DFT results

cubic YScZn2 (Fm-3m, cubic) by SCAN → unit cell volume (Z = 4) 325.8 Å³
LaRhH6 (R-3m) by GGA-PBEsol → unit-cell volume (hexagonal axes) 211.0 Å³, number of atoms in the cell 24
rhombohedral Nd5Pm3N8 (R-3m, rhombohedral) by r²SCAN → cell volume (hexagonal axes) 812.6 Å³, number of formula units Z 3
niccolite (NiAs) by GGA-PBE → unit cell volume (4 atoms) 58.13 Å³, volume per atom 14.53 Å³
beta-TaNO (P21/c) by r²SCAN → cell volume V 128.0 Å³, number of atoms in the cell 12, volume per atom 10.66 Å³
cubic Ni (Fm-3m, cubic) by GGA-PBEsol → volume of the conventional unit cell 41.47 Å³, number of atoms in the cell 4
orthorhombic ZnCdTeSe (Pmm2, orthorhombic) by r²SCAN → unit cell volume 114.5 Å³, number of atoms in the cell 4
cubic Cs2NaInF6 (Fm-3m, cubic) by HSE → unit-cell volume (Z = 4) 723.2 Å³, volume per atom 18.08 Å³
cubic TiFeCoIn (F-43m, cubic) by SevenNet-0 (machine-learned potential) → cell volume V (Z = 4) 223.8 Å³, volume per atom 13.99 Å³
orthorhombic TaW (Cmmm, orthorhombic) by MACE-MPA-0 (machine-learned potential) → unit cell volume (4 atoms) 67.95 Å³, volume per atom 16.99 Å³
hexagonal NdPdAs (P6_3/mmc, hexagonal) by r²SCAN → volume of the conventional unit cell 128.9 Å³, number of formula units Z 2, volume per atom 21.48 Å³
tetragonal BeZnSi2P4 (I-4, tetragonal) by r²SCAN → unit-cell volume (Z = 2) 284.5 Å³
cubic LiInSi (F-43m, cubic) by r²SCAN → unit cell volume (Z = 4) 242.0 Å³, volume per atom 20.17 Å³
trigonal Mn2ZnAs2 (P-3m1, trigonal) by GGA-PBEsol → unit cell volume (Z = 1) 83.55 Å³
BeB2CN4 (I-42m) by r²SCAN → unit-cell volume (16 atoms) 95.68 Å³, volume per atom 5.980 Å³
rhombohedral SnSi3 (R3m, rhombohedral) by GGA-PBEsol → unit cell volume (hexagonal axes) 279.9 Å³, number of formula units Z 3
Ruddlesden-Popper K3Co2F7 by r²SCAN → unit cell volume (Z = 2) 343.7 Å³
cubic SrIn2O4 (Fd-3m, cubic) by GGA-PBEsol → cell volume (56 atoms) 844.8 Å³, volume per atom 15.09 Å³
rhombohedral Zn2SeTe (R3m, rhombohedral) by GGA-PBEsol → volume of the unit cell (hexagonal axes) 1203 Å³, number of formula units Z 12
monoclinic TiCu2Al3 (Pm, monoclinic) by GGA-PBEsol → cell volume V (Z = 1) 84.44 Å³
tetragonal Zr3TiAu4In8 (I4/mmm, tetragonal) by SOGGA → volume of the conventional unit cell (32 atoms) 624.2 Å³
cubic Se (Pm-3m, cubic) by PET-OMAD-S (machine-learned potential) → unit-cell volume (1 atom) 21.60 Å³, volume per atom 21.60 Å³
BaTiO3 (P63/mmc) by GGA-PBE → unit cell volume (10 atoms) 150.4 Å³, volume per atom 15.04 Å³
tetragonal BiOI (P4/nmm, tetragonal) by HSE06+D3 → cell volume V (Z = 2) 139.3 Å³, volume per atom 23.21 Å³
orthorhombic RbLiH2Cl4 (I222, orthorhombic) by GGA-PBEsol → unit cell volume 356.9 Å³, number of formula units Z 2
trigonal Cu2Ga3 (P-3m1, trigonal) by PET-OMAD-S (machine-learned potential) → conventional cell volume (Z = 1) 74.54 Å³
TlMnCl3 (Pnma) by SevenNet-l3i5 (machine-learned potential) → unit-cell volume 527.1 Å³, number of formula units Z 4, volume per atom 26.36 Å³
monoclinic Sr3AlN3 (P2_1/c, monoclinic) by r²SCAN+rVV10 → volume of the unit cell 471.5 Å³, number of atoms in the cell 28
monoclinic Zr2Ni2Cu5 (C2/m, monoclinic) by r²SCAN → unit cell volume (Z = 2) 241.0 Å³
rhombohedral In2Al3As5 (R3m, rhombohedral) by MACE-MPA-0 (machine-learned potential) → unit cell volume (hexagonal axes) 769.6 Å³, number of formula units Z 3
tetragonal AlTlP2 (I-42d, tetragonal) by r²SCAN+SOC → unit-cell volume (Z = 4) 375.6 Å³
rock-salt TlBr (Fm-3m) by GGA-PBEsol → unit cell volume (8 atoms) 281.3 Å³, volume per atom 35.16 Å³